At the PBEsol, with HSE06's band energies level, tetragonal ordered Na₀.₅Li₀.₅AlTe₂ in I4̄ (carriers: holes) shows an acoustic-phonon contribution to the hole resistivity, to the nearest 5% of 10 % and a m*_DOS,h (HSE06 bands) of 0.65 mₑ.